compound  symmetry  case  functional  result  observed
Li2TeO4  P4122  temperature: 300  r2SCAN  lattice thermal conductivity in its best direction at 300 K by the Boltzmann equation in r2SCAN 4.02 W/(m K); mean lattice thermal conductivity with one isotope of each element at 300 K by the Boltzmann equation in r2SCAN 4.06 W/(m K); share of the heat-carrying phonons' scattering that is by four-phonon collisions at 300 K by the Boltzmann equation in r2SCAN 6 %; free path beyond which half of the heat is carried at 300 K by the Boltzmann equation in r2SCAN 38.7 nm  -
USr₂N₃Cl  P6₃/mmc, no. 194  temperature: 300  r2SCAN  lattice thermal conductivity in its best direction at 300 K by the Boltzmann equation in r2SCAN 6.47 W/(m K); mean lattice thermal conductivity with one isotope of each element at 300 K by the Boltzmann equation in r2SCAN 5.02 W/(m K); share of the heat-carrying phonons' scattering that is by four-phonon collisions at 300 K by the Boltzmann equation in r2SCAN 9 %; free path beyond which half of the heat is carried at 300 K by the Boltzmann equation in r2SCAN 28.3 nm  -
RbKSe3  Cmc21  temperature: 300  r2SCAN  lattice thermal conductivity in its best direction at 300 K by the Boltzmann equation in r2SCAN 0.62 W/(m K); lattice thermal conductivity in its worst direction at 300 K by the Boltzmann equation in r2SCAN 0.49 W/(m K); ratio of the best direction's lattice thermal conductivity to the worst's at 300 K by the Boltzmann equation in r2SCAN 1.26; mean lattice thermal conductivity with one isotope of each element at 300 K by the Boltzmann equation in r2SCAN 0.54 W/(m K); mean width of the phonons, as a share of their frequency, in r2SCAN at 300 K 5.5 %; share of the lattice thermal conductivity that is tunnelling between modes in r2SCAN at 300 K 22 %  -
marcasite-type OsP2  Pnnm  temperature: 300  r2SCAN  lattice thermal conductivity in its best direction at 300 K by the Boltzmann equation in r2SCAN 40.38 W/(m K); mean lattice thermal conductivity with one isotope of each element at 300 K by the Boltzmann equation in r2SCAN 39.79 W/(m K); share of the heat-carrying phonons' scattering that is by four-phonon collisions at 300 K by the Boltzmann equation in r2SCAN 1 %; free path beyond which half of the heat is carried at 300 K by the Boltzmann equation in r2SCAN 172.7 nm  -
CsWO₆As  Fddd, no. 70  temperature: 300  r2SCAN  lattice thermal conductivity in its best direction at 300 K by the Boltzmann equation in r2SCAN 1.05 W/(m K); mean lattice thermal conductivity with one isotope of each element at 300 K by the Boltzmann equation in r2SCAN 0.87 W/(m K); share of the heat-carrying phonons' scattering that is by four-phonon collisions at 300 K by the Boltzmann equation in r2SCAN 38 %; free path beyond which half of the heat is carried at 300 K by the Boltzmann equation in r2SCAN 3.9 nm  -
RbNbP₂O₈  R3̄, no. 148  temperature: 300  r2SCAN  lattice thermal conductivity in its best direction at 300 K by the Boltzmann equation in r2SCAN 1.66 W/(m K); mean lattice thermal conductivity with one isotope of each element at 300 K by the Boltzmann equation in r2SCAN 1.30 W/(m K); share of the heat-carrying phonons' scattering that is by four-phonon collisions at 300 K by the Boltzmann equation in r2SCAN 30 %; free path beyond which half of the heat is carried at 300 K by the Boltzmann equation in r2SCAN 2.7 nm  -
cubic ruthenium ditelluride  -  temperature: 300  r2SCAN  lattice thermal conductivity in its best direction at 300 K by the Boltzmann equation in r2SCAN 17.04 W/(m K); lattice thermal conductivity in its worst direction at 300 K by the Boltzmann equation in r2SCAN 17.04 W/(m K); ratio of the best direction's lattice thermal conductivity to the worst's at 300 K by the Boltzmann equation in r2SCAN 1.00; mean lattice thermal conductivity with one isotope of each element at 300 K by the Boltzmann equation in r2SCAN 19.39 W/(m K); mean width of the phonons, as a share of their frequency, in r2SCAN at 300 K 0.2 %; share of the lattice thermal conductivity that is tunnelling between modes at 300 K by the Boltzmann equation in r2SCAN 2 %  -
pyrite-type platinum diphosphide  -  temperature: 300, grain: 20  r2SCAN  lattice thermal conductivity in its best direction at 300 K by the Boltzmann equation in r2SCAN 65.01 W/(m K); mean lattice thermal conductivity with one isotope of each element at 300 K by the Boltzmann equation in r2SCAN 68.06 W/(m K); share of the heat-carrying phonons' scattering that is by four-phonon collisions at 300 K by the Boltzmann equation in r2SCAN 4 %; free path beyond which half of the heat is carried at 300 K by the Boltzmann equation in r2SCAN 252.2 nm  -
beta-hafnium tetrafluoride  -  temperature: 300  r2SCAN  lattice thermal conductivity in its best direction at 300 K by the Boltzmann equation in r2SCAN 3.12 W/(m K); mean lattice thermal conductivity with one isotope of each element at 300 K by the Boltzmann equation in r2SCAN 2.66 W/(m K); share of the heat-carrying phonons' scattering that is by four-phonon collisions at 300 K by the Boltzmann equation in r2SCAN 11 %; free path beyond which half of the heat is carried at 300 K by the Boltzmann equation in r2SCAN 31.7 nm  -
SnO2  I4/m  temperature: 300  r2SCAN  lattice thermal conductivity in its best direction at 300 K by the Boltzmann equation in r2SCAN 46.36 W/(m K); lattice thermal conductivity in r2SCAN at 300 K in the worst direction 14.21 W/(m K); ratio of the lattice thermal conductivity in r2SCAN at 300 K in the best direction to that in the worst 3.3; mean lattice thermal conductivity with one isotope of each element at 300 K by the Boltzmann equation in r2SCAN 25.89 W/(m K); mean width of the phonons, as a share of their frequency, in r2SCAN at 300 K 0.8 %; share of the lattice thermal conductivity that is tunnelling between modes at 300 K by the Boltzmann equation in r2SCAN 1 %  -
RhAsS  Pca21  temperature: 300  r2SCAN  lattice thermal conductivity in its best direction at 300 K by the Boltzmann equation in r2SCAN 31.25 W/(m K); lattice thermal conductivity in its worst direction at 300 K by the Boltzmann equation in r2SCAN 25.76 W/(m K); ratio of the best direction's lattice thermal conductivity to the worst's at 300 K by the Boltzmann equation in r2SCAN 1.21; mean lattice thermal conductivity with one isotope of each element at 300 K by the Boltzmann equation in r2SCAN 28.52 W/(m K); mean width of the phonons, as a share of their frequency, at 300 K by the Boltzmann equation in r2SCAN 0.2 %; share of the lattice thermal conductivity that is tunnelling between modes at 300 K by the Boltzmann equation in r2SCAN 0.0 %  -
SmMgCuAs2  P3m1  temperature: 300  r2SCAN  lattice thermal conductivity in its best direction at 300 K by the Boltzmann equation in r2SCAN 2.21 W/(m K); mean lattice thermal conductivity with one isotope of each element at 300 K by the Boltzmann equation in r2SCAN 1.78 W/(m K); share of the heat-carrying phonons' scattering that is by four-phonon collisions at 300 K by the Boltzmann equation in r2SCAN 21 %; free path beyond which half of the heat is carried at 300 K by the Boltzmann equation in r2SCAN 26.0 nm  -
zinc-blende ZnS  F-43m  temperature: 300  r2SCAN  lattice thermal conductivity in its best direction at 300 K by the Boltzmann equation in r2SCAN 35.90 W/(m K); mean lattice thermal conductivity with one isotope of each element at 300 K by the Boltzmann equation in r2SCAN 40.34 W/(m K); share of the heat-carrying phonons' scattering that is by four-phonon collisions at 300 K by the Boltzmann equation in r2SCAN 19 %; free path beyond which half of the heat is carried at 300 K by the Boltzmann equation in r2SCAN 288.9 nm  -
MgCs₂SiO₄  Cmc2₁, no. 36  temperature: 300  r2SCAN  lattice thermal conductivity in its best direction at 300 K by the Boltzmann equation in r2SCAN 2.44 W/(m K); mean lattice thermal conductivity with one isotope of each element at 300 K by the Boltzmann equation in r2SCAN 1.62 W/(m K); share of the heat-carrying phonons' scattering that is by four-phonon collisions at 300 K by the Boltzmann equation in r2SCAN 14 %; free path beyond which half of the heat is carried at 300 K by the Boltzmann equation in r2SCAN 4.5 nm  -
BaIn2P2  P63/mmc  temperature: 300  r2SCAN  lattice thermal conductivity in its best direction at 300 K by the Boltzmann equation in r2SCAN 7.44 W/(m K); lattice thermal conductivity in r2SCAN at 300 K in the worst direction 4.66 W/(m K); ratio of the lattice thermal conductivity in r2SCAN at 300 K in the best direction to that in the worst 1.6; mean lattice thermal conductivity with one isotope of each element at 300 K by the Boltzmann equation in r2SCAN 6.55 W/(m K); mean width of the phonons, as a share of their frequency, in r2SCAN at 300 K 1.3 %; share of the heat-carrying phonons' scattering that is by four-phonon collisions at 300 K by the Boltzmann equation in r2SCAN 9 %  -
scheelite-type lanthanum arsenate  -  temperature: 300  r2SCAN  lattice thermal conductivity in its best direction at 300 K by the Boltzmann equation in r2SCAN 6.91 W/(m K); lattice thermal conductivity in its worst direction at 300 K by the Boltzmann equation in r2SCAN 5.16 W/(m K); ratio of the best direction's lattice thermal conductivity to the worst's at 300 K by the Boltzmann equation in r2SCAN 1.34; mean lattice thermal conductivity with one isotope of each element at 300 K by the Boltzmann equation in r2SCAN 6.33 W/(m K); mean width of the phonons, as a share of their frequency, at 300 K by the Boltzmann equation in r2SCAN 1.3 %; share of the lattice thermal conductivity that is tunnelling between modes at 300 K by the Boltzmann equation in r2SCAN 4 %  -
LaAcO3  P3m1  temperature: 300  r2SCAN  lattice thermal conductivity in its best direction at 300 K by the Boltzmann equation in r2SCAN 3.69 W/(m K); lattice thermal conductivity in its worst direction at 300 K by the Boltzmann equation in r2SCAN 3.49 W/(m K); ratio of the best direction's lattice thermal conductivity to the worst's at 300 K by the Boltzmann equation in r2SCAN 1.06; mean lattice thermal conductivity with one isotope of each element at 300 K by the Boltzmann equation in r2SCAN 3.62 W/(m K); mean width of the phonons, as a share of their frequency, at 300 K by the Boltzmann equation in r2SCAN 3.7 %; share of the lattice thermal conductivity that is tunnelling between modes at 300 K by the Boltzmann equation in r2SCAN 6 %  -
Be₂RbCN₃  C2, no. 5  temperature: 300  r²SCAN+rVV10  lattice thermal conductivity in its best direction at 300 K by the Boltzmann equation in r2SCAN 24.83 W/(m K); lattice thermal conductivity in its worst direction at 300 K by the Boltzmann equation in r2SCAN 3.63 W/(m K); ratio of the best direction's lattice thermal conductivity to the worst's at 300 K by the Boltzmann equation in r2SCAN 6.83; mean lattice thermal conductivity with one isotope of each element at 300 K by the Boltzmann equation in r2SCAN 17.76 W/(m K); mean width of the phonons, as a share of their frequency, at 300 K by the Boltzmann equation in r2SCAN 2.4 %; share of the lattice thermal conductivity that is tunnelling between modes at 300 K by the Boltzmann equation in r2SCAN 1 %  -
YbAl2S4  Cccm  temperature: 300  r2SCAN  lattice thermal conductivity in its best direction at 300 K by the Boltzmann equation in r2SCAN 5.66 W/(m K); lattice thermal conductivity in its worst direction at 300 K by the Boltzmann equation in r2SCAN 1.55 W/(m K); ratio of the best direction's lattice thermal conductivity to the worst's at 300 K by the Boltzmann equation in r2SCAN 3.65; mean lattice thermal conductivity with one isotope of each element at 300 K by the Boltzmann equation in r2SCAN 2.95 W/(m K); mean width of the phonons, as a share of their frequency, at 300 K by the Boltzmann equation in r2SCAN 2.4 %; share of the lattice thermal conductivity that is tunnelling between modes at 300 K by the Boltzmann equation in r2SCAN 6 %  -
neodymium tantalate (NdTaO₄)  P2₁/c, no. 14  temperature: 300  r2SCAN  lattice thermal conductivity in its best direction at 300 K by the Boltzmann equation in r2SCAN 3.96 W/(m K); mean lattice thermal conductivity with one isotope of each element at 300 K by the Boltzmann equation in r2SCAN 3.06 W/(m K); share of the heat-carrying phonons' scattering that is by four-phonon collisions at 300 K by the Boltzmann equation in r2SCAN 11 %; free path beyond which half of the heat is carried at 300 K by the Boltzmann equation in r2SCAN 9.7 nm  -
rhodium(III) sulfide (Rh₂S₃)  R3̄c, no. 167  temperature: 300  r2SCAN  lattice thermal conductivity in its best direction at 300 K by the Boltzmann equation in r2SCAN 27.78 W/(m K); lattice thermal conductivity in its worst direction at 300 K by the Boltzmann equation in r2SCAN 25.13 W/(m K); ratio of the best direction's lattice thermal conductivity to the worst's at 300 K by the Boltzmann equation in r2SCAN 1.11; mean lattice thermal conductivity with one isotope of each element at 300 K by the Boltzmann equation in r2SCAN 26.19 W/(m K); mean width of the phonons, as a share of their frequency, in r2SCAN at 300 K 0.4 %; share of the lattice thermal conductivity that is tunnelling between modes at 300 K by the Boltzmann equation in r2SCAN 0.0 %  -
Ca₆TlCl₁₃  R3̄, no. 148  temperature: 300  r2SCAN  lattice thermal conductivity in its best direction at 300 K by the Boltzmann equation in r2SCAN 0.56 W/(m K); lattice thermal conductivity in its worst direction at 300 K by the Boltzmann equation in r2SCAN 0.51 W/(m K); ratio of the best direction's lattice thermal conductivity to the worst's at 300 K by the Boltzmann equation in r2SCAN 1.10; mean lattice thermal conductivity with one isotope of each element at 300 K by the Boltzmann equation in r2SCAN 0.53 W/(m K); mean width of the phonons, as a share of their frequency, in r2SCAN at 300 K 6.6 %; share of the lattice thermal conductivity that is tunnelling between modes in r2SCAN at 300 K 45 %  -
Na₅Br₂Cl₃  R3̄m, no. 166  temperature: 300  r2SCAN  lattice thermal conductivity in its best direction at 300 K by the Boltzmann equation in r2SCAN 2.20 W/(m K); mean lattice thermal conductivity with one isotope of each element at 300 K by the Boltzmann equation in r2SCAN 2.00 W/(m K); share of the heat-carrying phonons' scattering that is by four-phonon collisions at 300 K by the Boltzmann equation in r2SCAN 20 %; free path beyond which half of the heat is carried at 300 K by the Boltzmann equation in r2SCAN 7.5 nm  -
Tl2Cu2HfS4  C2/m  temperature: 300  r2SCAN  lattice thermal conductivity in its best direction at 300 K by the Boltzmann equation in r2SCAN 1.33 W/(m K); lattice thermal conductivity in its worst direction at 300 K by the Boltzmann equation in r2SCAN 0.44 W/(m K); ratio of the best direction's lattice thermal conductivity to the worst's at 300 K by the Boltzmann equation in r2SCAN 3.03; mean lattice thermal conductivity with one isotope of each element at 300 K by the Boltzmann equation in r2SCAN 0.87 W/(m K); mean width of the phonons, as a share of their frequency, in r2SCAN at 300 K 5.7 %; share of the lattice thermal conductivity that is tunnelling between modes in r2SCAN at 300 K 20 %  -
Ga₂AuAgTe₄  I4̄, no. 82  temperature: 300  r2SCAN  lattice thermal conductivity in its best direction at 300 K by the Boltzmann equation in r2SCAN 0.50 W/(m K); mean lattice thermal conductivity with one isotope of each element at 300 K by the Boltzmann equation in r2SCAN 0.48 W/(m K); mean width of the phonons, as a share of their frequency, in r2SCAN at 300 K 7.7 %; share of the lattice thermal conductivity that is tunnelling between modes in r2SCAN at 300 K 22 %; share of the heat-carrying phonons' scattering that is by four-phonon collisions at 300 K by the Boltzmann equation in r2SCAN 32 %; free path beyond which half of the heat is carried at 300 K by the Boltzmann equation in r2SCAN 6.0 nm  -
RbScO2  P63/mmc  -  r2SCAN  lattice thermal conductivity in its best direction at 300 K by the Boltzmann equation in r2SCAN 9.87 W/(m K); free path beyond which half of the heat is carried at 300 K by the Boltzmann equation in r2SCAN 16.6 nm; mean lattice thermal conductivity with one isotope of each element at 300 K by the Boltzmann equation in r2SCAN 9.01 W/(m K)  -
KBeB3N4  P-6m2  temperature: 300  r2SCAN  lattice thermal conductivity in its best direction at 300 K by the Boltzmann equation in r2SCAN 26.42 W/(m K); mean lattice thermal conductivity with one isotope of each element at 300 K by the Boltzmann equation in r2SCAN 20.21 W/(m K); share of the heat-carrying phonons' scattering that is by four-phonon collisions at 300 K by the Boltzmann equation in r2SCAN 16 %; free path beyond which half of the heat is carried at 300 K by the Boltzmann equation in r2SCAN 19.8 nm  -
zinc-blende beryllium oxide  -  temperature: 300  r2SCAN  lattice thermal conductivity in its best direction at 300 K by the Boltzmann equation in r2SCAN 458.44 W/(m K); mean lattice thermal conductivity with one isotope of each element at 300 K by the Boltzmann equation in r2SCAN 468.39 W/(m K); share of the heat-carrying phonons' scattering that is by four-phonon collisions at 300 K by the Boltzmann equation in r2SCAN 5 %; free path beyond which half of the heat is carried at 300 K by the Boltzmann equation in r2SCAN 113.8 nm; lattice thermal conductivity along a at 300 K by the Boltzmann equation in r2SCAN 458.44 W/(m K); lattice thermal conductivity along b at 300 K by the Boltzmann equation in r2SCAN 458.44 W/(m K)  BeO (bromellite, P63mc): thermal conductivity 370 W/(m K) (in the basal plane)
Au₂ZnO₄  P2₁/c, no. 14  temperature: 300  r2SCAN  lattice thermal conductivity in its best direction at 300 K by the Boltzmann equation in r2SCAN 8.40 W/(m K); lattice thermal conductivity in its worst direction at 300 K by the Boltzmann equation in r2SCAN 4.26 W/(m K); ratio of the best direction's lattice thermal conductivity to the worst's at 300 K by the Boltzmann equation in r2SCAN 1.97; mean lattice thermal conductivity with one isotope of each element at 300 K by the Boltzmann equation in r2SCAN 6.85 W/(m K); mean width of the phonons, as a share of their frequency, in r2SCAN at 300 K 1.7 %; share of the lattice thermal conductivity that is tunnelling between modes at 300 K by the Boltzmann equation in r2SCAN 3 %  -
kesterite-type copper zinc silicon selenide  -  temperature: 300  r2SCAN  lattice thermal conductivity in its best direction at 300 K by the Boltzmann equation in r2SCAN 5.07 W/(m K); mean lattice thermal conductivity with one isotope of each element at 300 K by the Boltzmann equation in r2SCAN 5.05 W/(m K); share of the heat-carrying phonons' scattering that is by four-phonon collisions at 300 K by the Boltzmann equation in r2SCAN 12 %; free path beyond which half of the heat is carried at 300 K by the Boltzmann equation in r2SCAN 147.8 nm  -
TiCu₄Te₄  P4̄3m, no. 215  temperature: 300  r2SCAN  lattice thermal conductivity in its best direction at 300 K by the Boltzmann equation in r2SCAN 5.01 W/(m K); mean lattice thermal conductivity with one isotope of each element at 300 K by the Boltzmann equation in r2SCAN 5.05 W/(m K); share of the heat-carrying phonons' scattering that is by four-phonon collisions at 300 K by the Boltzmann equation in r2SCAN 12 %; free path beyond which half of the heat is carried at 300 K by the Boltzmann equation in r2SCAN 135.7 nm; lattice thermal conductivity along a at 300 K by the Boltzmann equation in r2SCAN 5.01 W/(m K); lattice thermal conductivity along b at 300 K by the Boltzmann equation in r2SCAN 5.01 W/(m K)  -
FePS  P2₁/c, no. 14  temperature: 300  r2SCAN  lattice thermal conductivity in its best direction at 300 K by the Boltzmann equation in r2SCAN 56.44 W/(m K); lattice thermal conductivity in r2SCAN at 300 K in the worst direction 48.07 W/(m K); ratio of the lattice thermal conductivity in r2SCAN at 300 K in the best direction to that in the worst 1.2; mean lattice thermal conductivity with one isotope of each element at 300 K by the Boltzmann equation in r2SCAN 56.91 W/(m K); mean width of the phonons, as a share of their frequency, in r2SCAN at 300 K 0.1 %; share of the heat-carrying phonons' scattering that is by four-phonon collisions at 300 K by the Boltzmann equation in r2SCAN 4 %  -